Calculated properties

We ran r2SCAN on TiVO4 (space group P21/c) and found that its cell volume is 121.6 Å³, its number of atoms in the cell is 12 and its volume per atom is 10.13 Å³.

We ran PBE on ordered Hf1.5Zr0.5Co (space group Fd-3m) and found that its conventional cell volume (96 atoms) is 1753 Å³.